At the PBE+D3(BJ) level, B2NP (P-4m2) shows a cell volume V (Z = 1) of 34.41 Å³.

At the PBEsol level, Ta6W5SnSb (P4mm) shows a volume of the unit cell of 234.4 Å³ and a number of atoms in the cell of 13.